Calculated properties

r2SCAN with HSE06 band edges gives an interstitial hydrogen atom (H$_\text{i}$) in orthorhombic Sc$_2$W$_3$O$_{12}$ a zero-phonon line for hole capture in charge state -1 of 4.26 eV, a relaxation energy for hole capture in charge state -1 of 2.48 eV, an emission peak energy for radiative hole capture in charge state -1 of 1.78 eV and a spectral width of the emission at room temperature (h⁺ capture, initial q = -1) of 0.91 eV.
r2SCAN+rVV10 with HSE06 band edges predicts that a carbon vacancy defect (Vac$_\text{C}$) in triclinic C$_{18}$H$_{15}$CrNO$_3$ in P$\bar{1}$ (site 2i at 0.01 0.17 0.91) has a zero-phonon line for hole capture in charge state -1 of 3.24 eV, a relaxation energy for hole capture in charge state -1 of 0.89 eV, an average phonon energy ⟨ħω⟩ for hole trapping at a defect of charge -1 of 80 meV, a classical activation barrier to radiationless hole capture at a centre of charge -1 of 1.54 eV, an emission peak energy for radiative hole capture in charge state -1 of 2.34 eV and a spectral width of the emission at room temperature (h⁺ capture, initial q = -1) of 0.66 eV.
r2SCAN with HSE06 band edges predicts that Cl on O's site in Y3ScO6 in Cmc21 (site 8b at 0.16 0.01 0.27) (remark: further charges may be stable) has a zero-phonon line for hole capture in charge state 0 of 4.61 eV, a relaxation energy for hole capture in charge state 0 of 0.98 eV, an average phonon energy ⟨ħω⟩ for hole trapping at a defect of charge 0 of 61 meV, a lower bound on the electron–phonon coupling strength (Huang–Rhys S) for hole capture at defect charge 0 of 16.1, a classical activation barrier to radiationless hole capture at a centre of charge 0 of 3.37 eV and an emission peak energy for radiative hole capture in charge state 0 of 3.63 eV.
r2SCAN with HSE06 band edges gives Ga on Nd's site in NdGa3(BO3)4 in R32 (remark: further charges may be stable) a zero-phonon line for hole capture in charge state -2 of 4.38 eV, a relaxation energy for hole capture in charge state -2 of 1.54 eV, an average phonon energy ⟨ħω⟩ for hole trapping at a defect of charge -2 of 62 meV, a lower bound on the electron–phonon coupling strength (Huang–Rhys S) for hole capture at defect charge -2 of 24.7 and an emission peak energy for radiative hole capture in charge state -2 of 2.84 eV.
r2SCAN with HSE06 band edges gives an iron-on-scandium substitution (Fe$_\text{Sc}$) in scheelite ScVO$_4$ (remark: further charges may be stable) a zero-phonon line for hole capture in charge state -1 of 2.74 eV, a relaxation energy for hole capture in charge state -1 of 0.46 eV, an average phonon energy ⟨ħω⟩ for hole trapping at a defect of charge -1 of 85 meV, a lower bound on the electron–phonon coupling strength (Huang–Rhys S) for hole capture at defect charge -1 of 5.5, a classical activation barrier to radiationless hole capture at a centre of charge -1 of 2.80 eV and an emission peak energy for radiative hole capture in charge state -1 of 2.28 eV.
r2SCAN+rVV10 with HSE06 band edges predicts that a nickel-on-copper substitution (Ni$_\text{Cu}$) in chalcopyrite CuGaTe$_2$ has a zero-phonon line for hole capture in charge state -1 of 0.80 eV, a relaxation energy for hole capture in charge state -1 of 0.10 eV, an average phonon energy ⟨ħω⟩ for hole trapping at a defect of charge -1 of 15 meV, a lower bound on the electron–phonon coupling strength (Huang–Rhys S) for hole capture at defect charge -1 of 6.6, a classical activation barrier to radiationless hole capture at a centre of charge -1 of 1.22 eV and an emission peak energy for radiative hole capture in charge state -1 of 0.70 eV.
r2SCAN with HSE06 band edges predicts that Al on Ge's site in CaMgGe2O6 in C2/c (remark: further charges may be stable) has a ZPL of the conduction-band-to-defect transition (initial charge state 0) of 3.76 eV.
r2SCAN with HSE06 band edges gives a barium vacancy defect (Vac$_\text{Ba}$) in hexagonal Ba$_4$Nb$_2$O$_9$ in P6$_3$/m (site 4f at 1/3 2/3 0.14) (remark: further charges may be stable) a ZPL of the conduction-band-to-defect transition (initial charge state 0) of 3.49 eV.
r2SCAN with HSE06 band edges gives an oxygen vacancy defect (Vac$_\text{O}$) in pyrope garnet Mg$_3$Al$_2$Si$_3$O$_{12}$ (remark: further charges may be stable) a zero-phonon line for hole capture in charge state 0 of 3.65 eV, a relaxation energy for hole capture in charge state 0 of 1.84 eV, an average phonon energy ⟨ħω⟩ for hole trapping at a defect of charge 0 of 70 meV, a lower bound on the electron–phonon coupling strength (Huang–Rhys S) for hole capture at defect charge 0 of 26.2, a classical activation barrier to radiationless hole capture at a centre of charge 0 of 0.44 eV and an emission peak energy for radiative hole capture in charge state 0 of 1.81 eV.
r2SCAN with HSE06 band edges gives a tantalum-on-calcium antisite (Ta$_\text{Ca}$) in monoclinic Ca$_2$Ta$_2$O$_7$ in C2/m a zero-phonon line for hole capture in charge state +2 of 3.85 eV, a relaxation energy for hole capture in charge state +2 of 0.95 eV, an average phonon energy ⟨ħω⟩ for hole trapping at a defect of charge +2 of 86 meV, a lower bound on the electron–phonon coupling strength (Huang–Rhys S) for hole capture at defect charge +2 of 11.0, a classical activation barrier to radiationless hole capture at a centre of charge +2 of 2.23 eV and an emission peak energy for radiative hole capture in charge state +2 of 2.91 eV.
r2SCAN+rVV10 with HSE06 band edges predicts that a fluorine-on-oxygen substitution (F$_\text{O}$) in orthorhombic As$_2$SO$_6$ in P2$_1$2$_1$2 (site 4c at 0.09 0.24 0.87) (remark: further charges may be stable) has a zero-phonon line for hole capture in charge state -1 of 3.03 eV, a relaxation energy for hole capture in charge state -1 of 2.05 eV, an average phonon energy ⟨ħω⟩ for hole trapping at a defect of charge -1 of 38 meV, a classical activation barrier to radiationless hole capture at a centre of charge -1 of 0.12 eV, an emission peak energy for radiative hole capture in charge state -1 of 0.98 eV and a spectral width of the emission at room temperature (h⁺ capture, initial q = -1) of 0.83 eV.
r2SCAN with HSE06 band edges predicts that a gallium-on-calcium antisite (Ga$_\text{Ca}$) in monoclinic CaGa$_2$O$_4$ (site 4e at 0.46 0.24 0.15) (remark: further charges may be stable) has a zero-phonon line for hole capture in charge state -1 of 3.98 eV, a relaxation energy for hole capture in charge state -1 of 1.27 eV, an average phonon energy ⟨ħω⟩ for hole trapping at a defect of charge -1 of 48 meV, a lower bound on the electron–phonon coupling strength (Huang–Rhys S) for hole capture at defect charge -1 of 26.3, a classical activation barrier to radiationless hole capture at a centre of charge -1 of 1.44 eV and an emission peak energy for radiative hole capture in charge state -1 of 2.71 eV.
r2SCAN with HSE06 band edges gives an interstitial hydrogen atom (H$_\text{i}$) in rhombohedral AgCu$_3$O$_2$ in R$\bar{3}$m a zero-phonon line for hole capture in charge state 0 of 1.39 eV, a relaxation energy for hole capture in charge state 0 of 0.08 eV, an emission peak energy for radiative hole capture in charge state 0 of 1.31 eV and a spectral width of the emission at room temperature (h⁺ capture, initial q = 0) of 0.15 eV.
HSE06 gives a rhodium-on-tungsten substitution (Rh$_\text{W}$) in 2H-WSe$_2$ a zero-phonon line for hole capture in charge state -1 of 0.81 eV, a relaxation energy for hole capture in charge state -1 of 0.15 eV, an average phonon energy ⟨ħω⟩ for hole trapping at a defect of charge -1 of 14 meV, a classical activation barrier to radiationless hole capture at a centre of charge -1 of 0.74 eV, an emission peak energy for radiative hole capture in charge state -1 of 0.66 eV and a spectral width of the emission at room temperature (h⁺ capture, initial q = -1) of 0.21 eV.
r2SCAN with HSE06 band edges predicts that a fluorine-on-oxygen substitution (F$_\text{O}$) in trigonal CaAs$_2$O$_6$ in P$\bar{3}$1m (remark: further charges may be stable) has a zero-phonon line for hole capture in charge state -1 of 4.47 eV, a relaxation energy for hole capture in charge state -1 of 1.48 eV, an average phonon energy ⟨ħω⟩ for hole trapping at a defect of charge -1 of 61 meV, a lower bound on the electron–phonon coupling strength (Huang–Rhys S) for hole capture at defect charge -1 of 24.4, a classical activation barrier to radiationless hole capture at a centre of charge -1 of 1.51 eV and an emission peak energy for radiative hole capture in charge state -1 of 2.99 eV.
r2SCAN with HSE06 band edges predicts that a native lithium interstitial (Li$_\text{i}$) in triclinic Li$_4$WO$_5$ in P$\bar{1}$ (remark: further charges may be stable) has a zero-phonon line for hole capture in charge state 0 of 3.88 eV, a relaxation energy for hole capture in charge state 0 of 1.31 eV, an average phonon energy ⟨ħω⟩ for hole trapping at a defect of charge 0 of 66 meV, a lower bound on the electron–phonon coupling strength (Huang–Rhys S) for hole capture at defect charge 0 of 19.6, a classical activation barrier to radiationless hole capture at a centre of charge 0 of 1.27 eV and an emission peak energy for radiative hole capture in charge state 0 of 2.58 eV.
r2SCAN+rVV10 with HSE06 band edges predicts that a tin-on-arsenic substitution (Sn$_\text{As}$) in monoclinic As$_2$Se$_3$ (site 4e at 0.37 0.2 0.76) has a ZPL of the conduction-band-to-defect transition (initial charge state 0) of 1.22 eV, a relaxation energy E$_{rel}$ (electron capture, initial charge 0) of 0.39 eV, an average phonon energy ⟨ħω⟩ for electron trapping at a defect of charge 0 of 17 meV, a S (Huang–Rhys, lower bound) for e⁻ capture at q = 0 of 23.4, a classical barrier height E$_b$ for radiationless electron capture at defect charge 0 of 0.45 eV and a vertical emission energy for radiative electron capture by the 0 state of 0.83 eV.
r2SCAN with HSE06 band edges predicts that a magnesium-on-scandium substitution (Mg$_\text{Sc}$) in monoclinic Sr$_2$BiScO$_6$ in P2$_1$/c (remark: further charges may be stable) has a ZPL of the conduction-band-to-defect transition (initial charge state 0) of 2.85 eV, a relaxation energy E$_{rel}$ (electron capture, initial charge 0) of 0.93 eV, an average phonon energy ⟨ħω⟩ for electron trapping at a defect of charge 0 of 52 meV, a S (Huang–Rhys, lower bound) for e⁻ capture at q = 0 of 17.9, a classical barrier height E$_b$ for radiationless electron capture at defect charge 0 of 1.00 eV and a vertical emission energy for radiative electron capture by the 0 state of 1.92 eV.
r2SCAN with HSE06 band edges gives a scandium-on-magnesium substitution (Sc$_\text{Mg}$) in tetragonal K$_2$MgH$_4$ in I4/mmm a zero-phonon line for hole capture in charge state 0 of 2.89 eV, a relaxation energy for hole capture in charge state 0 of 0.72 eV, an average phonon energy ⟨ħω⟩ for hole trapping at a defect of charge 0 of 141 meV, a lower bound on the electron–phonon coupling strength (Huang–Rhys S) for hole capture at defect charge 0 of 5.1, a classical activation barrier to radiationless hole capture at a centre of charge 0 of 1.62 eV and an emission peak energy for radiative hole capture in charge state 0 of 2.17 eV.
r2SCAN+rVV10 with HSE06 band edges predicts that a cobalt-on-boron substitution (Co$_\text{B}$) in h-BN has a ZPL of the conduction-band-to-defect transition (initial charge state +1) of 4.00 eV, a relaxation energy E$_{rel}$ (electron capture, initial charge +1) of 0.41 eV, an average phonon energy ⟨ħω⟩ for electron trapping at a defect of charge +1 of 113 meV, a S (Huang–Rhys, lower bound) for e⁻ capture at q = +1 of 3.7, a classical barrier height E$_b$ for radiationless electron capture at defect charge +1 of 7.76 eV and a vertical emission energy for radiative electron capture by the +1 state of 3.58 eV.
r2SCAN with HSE06 band edges predicts that Sn on Te's site in α-TeO2 in P41212 (remark: further charges may be stable) has a zero-phonon line for hole capture in charge state -1 of 2.26 eV, a relaxation energy for hole capture in charge state -1 of 0.99 eV, an average phonon energy ⟨ħω⟩ for hole trapping at a defect of charge -1 of 49 meV, a lower bound on the electron–phonon coupling strength (Huang–Rhys S) for hole capture at defect charge -1 of 20.1, a classical activation barrier to radiationless hole capture at a centre of charge -1 of 0.41 eV and an emission peak energy for radiative hole capture in charge state -1 of 1.27 eV.
HSE06 gives interstitial Sb in AlSb in F-43m a zero-phonon line for hole capture in charge state -1 of 0.91 eV, a relaxation energy for hole capture in charge state -1 of 0.14 eV, an average phonon energy ⟨ħω⟩ for hole trapping at a defect of charge -1 of 32 meV, a lower bound on the electron–phonon coupling strength (Huang–Rhys S) for hole capture at defect charge -1 of 4.4, a classical activation barrier to radiationless hole capture at a centre of charge -1 of 1.06 eV and an emission peak energy for radiative hole capture in charge state -1 of 0.77 eV.
r2SCAN with HSE06 band edges predicts that a nitrogen-on-oxygen substitution (N$_\text{O}$) in calcite-type ZnCO$_3$ has a ZPL of the conduction-band-to-defect transition (initial charge state 0) of 3.34 eV, a relaxation energy E$_{rel}$ (electron capture, initial charge 0) of 1.26 eV, an average phonon energy ⟨ħω⟩ for electron trapping at a defect of charge 0 of 102 meV, a S (Huang–Rhys, lower bound) for e⁻ capture at q = 0 of 12.4, a classical barrier height E$_b$ for radiationless electron capture at defect charge 0 of 0.86 eV and a vertical emission energy for radiative electron capture by the 0 state of 2.08 eV.
r2SCAN with HSE06 band edges predicts that a lithium-on-strontium substitution (Li$_\text{Sr}$) in rhombohedral Sr$_6$YAl(BO$_3$)$_6$ in R$\bar{3}$ (remark: further charges may be stable) has a ZPL of the conduction-band-to-defect transition (initial charge state 0) of 5.13 eV, a relaxation energy E$_{rel}$ (electron capture, initial charge 0) of 1.36 eV, an average phonon energy ⟨ħω⟩ for electron trapping at a defect of charge 0 of 81 meV, a S (Huang–Rhys, lower bound) for e⁻ capture at q = 0 of 16.7, a classical barrier height E$_b$ for radiationless electron capture at defect charge 0 of 2.63 eV and a vertical emission energy for radiative electron capture by the 0 state of 3.78 eV.